We ran r²SCAN+U on rhombohedral manganese zirconium oxide MnZrO3 (space group R3c) (absolute temperature 300 K) and found that its median free path (heat carriers) is 46 nm, its median speed (heat carriers) is 3.4 km/s and its median lifetime (heat carriers) is 11 ps.
When type-II clathrate Ge (space group Fd-3m) (absolute temperature 300 K) is calculated with DFT-r2SCAN, the median free path (heat carriers) is 710 nm, the median speed (heat carriers) is 2.9 km/s and the median lifetime (heat carriers) is 200 ps.
We ran r²SCAN+rVV10 on rhombohedral CdInAsS (space group R3m) (absolute temperature 300 K) and found that its median free path (heat carriers) is 200 nm, its median speed (heat carriers) is 2.0 km/s and its median lifetime (heat carriers) is 89 ps.
We ran DFT-r2SCAN on CeSi3N5 (space group P212121) (at 300 K) and found that its median free path (heat carriers) is 130 nm, its median speed (heat carriers) is 3.5 km/s and its median lifetime (heat carriers) is 31 ps.
We ran r²SCAN+rVV10 on AgBiO2 (space group P21/m) (at 600 K) and found that its median free path (heat carriers) is 19 nm, its median speed (heat carriers) is 1.9 km/s and its median lifetime (heat carriers) is 9.4 ps.
When monoclinic lanthanum aluminum selenide LaAlSe2 (space group Pm) (absolute temperature 600 K) is calculated with DFT-r2SCAN, the median free path (heat carriers) is 14 nm, the median speed (heat carriers) is 2.3 km/s and the median lifetime (heat carriers) is 5.8 ps.
When Cu2CoSnS4 (space group I-42m) (at 600 K) is calculated with DFT-r2SCAN, the median free path (heat carriers) is 68 nm, the median speed (heat carriers) is 2.4 km/s and the median lifetime (heat carriers) is 26 ps.
When γ-InSe (space group R3m) (absolute temperature 300 K) is calculated with r²SCAN+rVV10, the median free path (heat carriers) is 79 nm, the median speed (heat carriers) is 1.6 km/s and the median lifetime (heat carriers) is 44 ps.
We ran r²SCAN+rVV10 on triclinic BaAu2SiSe3S (space group P1) (absolute temperature 600 K) and found that its median free path (heat carriers) is 4.6 nm, its median speed (heat carriers) is 1.2 km/s and its median lifetime (heat carriers) is 4.1 ps.
When orthorhombic Ge(PO4)F (space group Pnma) (absolute temperature 300 K) is calculated with DFT-r2SCAN, the median free path (heat carriers) is 33 nm, the median speed (heat carriers) is 3.6 km/s and the median lifetime (heat carriers) is 7.8 ps.
We ran DFT-r2SCAN on tetragonal cesium uranium oxide Cs2UO4 (space group I4/mmm) (absolute temperature 600 K) and found that its median free path (heat carriers) is 5.0 nm, its median speed (heat carriers) is 2.2 km/s and its median lifetime (heat carriers) is 2.8 ps.